Simulation summary

AgCu2Ti2 [R3m] | EAM (force field) | unit cell volume (hexagonal axes, Z = 3) 234.8 Å³ | volume per atom 15.65 Å³
AgZr2 [I4/mmm] | r²SCAN | unit cell volume 127.8 Å³ | number of atoms in the cell 6
SnAuBO4 [P1] | r²SCAN+rVV10 | unit cell volume 834.4 Å³ | number of atoms in the cell 70
CoBiS3 [P4mm] | LDA | unit cell volume 94.28 Å³ | number of formula units Z 1
Sn2ZrHfS8 [C2/m] | r²SCAN | unit cell volume (24 atoms) 568.5 Å³
Al3CuMg3Ge2 [P-62m] | revTPSS | unit cell volume 153.2 Å³ | number of atoms in the cell 9 | volume per atom 17.02 Å³
Mn2SiGe [P21] | MACE-MPA-0 (machine-learned potential) | unit cell volume 100.4 Å³ | number of formula units Z 2
AlTi2N [R-3m] | r²SCAN+rVV10 | unit cell volume (hexagonal axes) 157.3 Å³ | number of formula units Z 3 | volume per atom 13.11 Å³
SnCu5 [R32] | r²SCAN | unit cell volume (hexagonal axes, Z = 3) 236.4 Å³
Pd3V2 [I4/mmm] | MACE-MPA-0 (machine-learned potential) | unit cell volume 145.7 Å³ | number of formula units Z 2
Co2Au2O5 [C2/m] | r²SCAN+U | unit cell volume (72 atoms) 852.5 Å³
Al2LuY3O9 [P31m] | r²SCAN | unit cell volume (Z = 1) 189.4 Å³
Tc6Ca5O24 [C2] | HSE06 | unit cell volume 961.1 Å³ | number of atoms in the cell 70
Sn5Si3 [P3m1] | MACE-MPA-0 (machine-learned potential) | unit cell volume 471.1 Å³ | number of formula units Z 2
Sn6Pt2SrBa [Amm2] | PBEsol | unit cell volume 522.3 Å³ | number of atoms in the cell 20 | volume per atom 26.12 Å³
La2NiGa6 [Fm-3m] | r²SCAN+rVV10 | unit cell volume 698.8 Å³ | number of formula units Z 4 | volume per atom 19.41 Å³
CoPdAs4 [P21/c] | r²SCAN | unit cell volume (Z = 2) 202.0 Å³
CdSiBi2 [P-4m2] | PBEsol | unit cell volume (4 atoms) 108.1 Å³
K4U3O10 [Cmmm] | r²SCAN+U | unit cell volume (68 atoms) 1137 Å³ | volume per atom 16.72 Å³
NbIn2O3 [P1] | r²SCAN | unit cell volume 992.4 Å³ | number of formula units Z 10
Al2CuCo [P4/mmm] | PBEsol | unit cell volume (4 atoms) 48.16 Å³ | volume per atom 12.04 Å³
ZnCdTe2 [P3m1] | PBEsol+D3 | unit cell volume 371.1 Å³ | number of formula units Z 3
AlSc2N3 [P-3m1] | rVV10 | unit cell volume 127.3 Å³ | number of formula units Z 2
Ti3AsN [Cmcm] | PBEsol | unit cell volume 258.8 Å³ | number of atoms in the cell 20